Formula	Space group	Functional	Result
MoCu3	P4/mmm, tetragonal	BEEF-vdW	cell volume (Z = 1) 52.68 Å³
W2CSi	R-3m, rhombohedral	r2SCAN meta-GGA	cell volume (hexagonal axes, 12 atoms) 150.6 Å³
TaRe3	P4/nmm, tetragonal	r2SCAN meta-GGA	cell volume (8 atoms) 124.0 Å³
GdPd2Cd6	R-3	DFT (PBE)	cell volume (hexagonal axes, 27 atoms) 573.5 Å³
Ba2SrHf3O9	Cmmm	DFT (PBE)	cell volume 436.6 Å³; number of formula units Z 2
antimony pentoxide	C2/c, monoclinic	r²SCAN+D3	cell volume (Z = 4) 319.5 Å³
Ba2ScNbSe6	Fm-3m, cubic	MACE-MPA-0 (machine-learned potential)	cell volume (40 atoms) 1125 Å³; volume per atom 28.13 Å³
wurtzite aluminum antimonide	-	PET-MAD-S 1.6 (machine-learned potential)	cell volume 118.2 Å³; number of atoms in the cell 4; volume per atom 29.54 Å³
Sr2CePtO6	C2/m	r2SCAN meta-GGA	cell volume 283.0 Å³; number of formula units Z 2; volume per atom 14.15 Å³
Ti3MoNi2	P4/mmm	SG4	cell volume (6 atoms) 83.56 Å³; volume per atom 13.93 Å³
Nb6GePt	Pm-3, cubic	PET-OMat-S (machine-learned potential)	cell volume 139.5 Å³; number of atoms in the cell 8
ScBi2RuO6	R3	DFT (PBE)	cell volume (hexagonal axes, Z = 3) 402.5 Å³; volume per atom 13.42 Å³
YRh2Si2	I4/mmm, tetragonal	PET-OMat-S (machine-learned potential)	cell volume 164.7 Å³; number of atoms in the cell 10
trigonal magnesium antimonide	-	DFT-LDA	cell volume (Z = 1) 126.7 Å³
MnCoAl2	P4/mmm, tetragonal	PET-OMat-S (machine-learned potential)	cell volume (Z = 1) 48.63 Å³
CaSrPb2O6	P4/mmm, tetragonal	MACE-MPA-0 (machine-learned potential)	cell volume 154.9 Å³; number of formula units Z 1; volume per atom 15.49 Å³
SrZnAsI	R-3m, rhombohedral	rVV10	cell volume (hexagonal axes, Z = 6) 731.5 Å³; volume per atom 30.48 Å³
Rh4NiIrAl6	I4/mmm	DFT (PBEsol)	cell volume 312.0 Å³; number of formula units Z 2
Zr4RhCu	Cmmm, orthorhombic	HSE06 hybrid DFT	cell volume (12 atoms) 231.0 Å³; volume per atom 19.25 Å³
trinickel diselenide	Cmcm, orthorhombic	DFT (PBEsol)	cell volume 268.4 Å³; number of formula units Z 4
CdHgSeTe	Pm, monoclinic	DFT-LDA	cell volume 241.1 Å³; number of formula units Z 2
Ga4C3	R-3m	DFT (PBEsol)	cell volume (hexagonal axes, Z = 3) 257.3 Å³
ordered GaP0.6As0.4	R3m, rhombohedral	DFT (PBE)	cell volume (hexagonal axes) 658.8 Å³; number of atoms in the cell 30
Y3ScO6	R-3, rhombohedral	r2SCAN meta-GGA	cell volume (hexagonal axes) 848.5 Å³; number of formula units Z 6
C10H9BrN2O	P-1, triclinic	rVV10	cell volume (Z = 2) 462.7 Å³; volume per atom 10.06 Å³
HfTiWPd	P4mm	DFT (PBEsol)	cell volume (4 atoms) 66.28 Å³
Ga2AlNAs2	P3m1, trigonal	DFT (PBE)	cell volume (Z = 1) 114.0 Å³
RePd8	I4/mmm	r2SCAN meta-GGA	cell volume 266.3 Å³; number of atoms in the cell 18; volume per atom 14.79 Å³
defect chalcopyrite CdAl2S4	I-4	r²SCANh	cell volume (14 atoms) 317.2 Å³
AsTe2	R-3m, rhombohedral	optB86b-vdW	cell volume (hexagonal axes, 18 atoms) 499.8 Å³
Ti4InSn	P-6m2, hexagonal	vdW-DF3-opt1	cell volume 107.3 Å³; number of atoms in the cell 6
B2 nitinol	Pm-3m, cubic	revTPSS	cell volume (2 atoms) 26.30 Å³